Simulation summary

Calculations on L12 PtPd3 with LDA yield a unit cell volume (4 atoms) of 57.21 Å³ and a volume per atom of 14.30 Å³. With PET-MAD-S 1.6 (machine-learned potential), we obtain for K2LiSb in No. 63 a unit cell volume of 571.2 Å³ and a number of formula units Z of 4. With r2SCAN, we obtain for Fe3Pt4Cu in No. 123 a unit cell volume (8 atoms) of 110.3 Å³. With r2SCAN, we obtain for Li7Ge2VO10 in No. 8 a unit cell volume (40 atoms) of 419.2 Å³. Calculations on IBrCl in No. 14 with rev-vdW-DF2 yield a unit cell volume of 405.7 Å³, a number of atoms in the cell of 12 and a volume per atom of 33.81 Å³. Calculations on Zr2N2O in No. 139 with PBEsol yield a unit cell volume of 175.3 Å³, a number of atoms in the cell of 10 and a volume per atom of 17.53 Å³. Calculations on HfTiO4 (hafnium titanate) in No. 115 with AM05 yield a unit cell volume of 62.14 Å³ and a number of atoms in the cell of 6. With SevenNet-l3i5 (machine-learned potential), we obtain for SrCa2Ni9 in R-3m a unit cell volume (hexagonal axes, 36 atoms) of 535.3 Å³. With r2SCAN, we obtain for NaInS2 in Pna21 a unit cell volume (Z = 4) of 431.3 Å³. Calculations on Rh2Cd2B in No. 63 with r2SCAN yield a unit cell volume of 866.4 Å³, a number of atoms in the cell of 60 and a volume per atom of 14.44 Å³. With r²SCAN+U, we obtain for Sr4Fe4O11 in No. 65 a unit cell volume (38 atoms) of 463.2 Å³. With r2SCAN, we obtain for Ga4NPSbAs in No. 82 a unit cell volume (Z = 2) of 316.7 Å³.